Simulation summary

Q: What does r2SCANh give for 4H-SiC (P6<sub>3</sub>mc, no. 186)?
A: The unit cell volume (8 atoms) is 82.16 Å³ and the volume per atom is 10.27 Å³.

Task: estimate the r2SCAN+D3(BJ)-ATM result for RbBrF<sub>6</sub> (R-3m, no. 166).
Answer: unit cell volume (hexagonal axes, 24 atoms) 388.0 Å³

Task: estimate the r2SCAN+rVV10 result for CoO(OH) (Pmn2<sub>1</sub>, no. 31).
Answer: unit cell volume (8 atoms) 54.00 Å³

Task: estimate the r2SCAN result for ScTiWReC<sub>4</sub> (P3m1, no. 156).
Answer: unit cell volume (8 atoms) 83.52 Å³

Q: What does r2SCAN give for YCuMgO3 (R3m)?
A: The unit cell volume (hexagonal axes) is 252.5 Å³, the number of atoms in the cell is 18 and the volume per atom is 14.03 Å³.

Q: What does PBEsol give for Sc<sub>2</sub>InBN<sub>4</sub> (P2/m, no. 10)?
A: The unit cell volume (Z = 1) is 101.3 Å³.

Q: What does SevenNet-l3i5 (machine-learned potential) give for RbKTl2Ag4Te4 (C2/m)?
A: The unit cell volume is 781.6 Å³ and the number of formula units Z is 2.

Task: estimate the PET-MAD-S 1.6 (machine-learned potential) result for NaLiMgTe<sub>2</sub> (P3m1, no. 156).
Answer: unit cell volume (Z = 1) 139.9 Å³

Q: What does r2SCAN give for SrLaBiZnO<sub>6</sub> (P2<sub>1</sub>, no. 4)?
A: The unit cell volume (Z = 2) is 272.0 Å³ and the volume per atom is 13.60 Å³.

Q: What does r2SCAN+U give for Cs<sub>3</sub>CoFeO<sub>5</sub> (Pm, no. 6)?
A: The unit cell volume (20 atoms) is 436.2 Å³.

Q: What does PBEsol give for NbPt2 (Fmmm)?
A: The unit cell volume (Z = 4) is 191.3 Å³.

Q: What does r2SCAN+rVV10 give for BeIrSbTe<sub>2</sub> (Pca2<sub>1</sub>, no. 29)?
A: The unit cell volume (Z = 4) is 439.2 Å³.